DFT results

3R-WS₂ by DFT (LDA) → cell volume (hexagonal axes, 9 atoms) 153.6 Å³, volume per atom 17.07 Å³
Sc2O [Fddd] by MS-PBEl → cell volume (Z = 8) 383.1 Å³, volume per atom 15.96 Å³
PbSi₄CGe₄ [R3m] by MACE-MPA-0 (machine-learned potential) → cell volume (hexagonal axes, Z = 3) 649.4 Å³, volume per atom 21.65 Å³
Y2Sc2Al3N7 [R-3m] by DFT-PBE → cell volume (hexagonal axes, Z = 3) 467.0 Å³
WMo₂S₄Se₂ [P6̄m2] by rev-vdW-DF2 → cell volume 173.6 Å³, number of atoms in the cell 9
TiSi₂O₅ [C2/m] by r2SCAN+U → cell volume (32 atoms) 487.7 Å³
Sn₄Hg₂SeS₂Te₃ [Pm] by DFT-PBEsol → cell volume 350.0 Å³, number of formula units Z 1
ThCr2Si2-type LaNi₂As₂ by DFT-PBE → cell volume 177.6 Å³, number of atoms in the cell 10, volume per atom 17.76 Å³
Sn₂PtWS₃Se₅ [Pm] by optPBE-vdW → cell volume (Z = 1) 297.6 Å³, volume per atom 24.80 Å³
Zr₄NiGa [P4/mcc] by DFT-r2SCAN → cell volume (Z = 2) 233.0 Å³
CaVB₄ [P6/mmm] by DFT-PBEsol → cell volume (6 atoms) 56.82 Å³, volume per atom 9.470 Å³
Cd₃AlGa₂Bi₃Te₃ [Cc] by DFT-PBEsol → cell volume 1582 Å³, number of formula units Z 4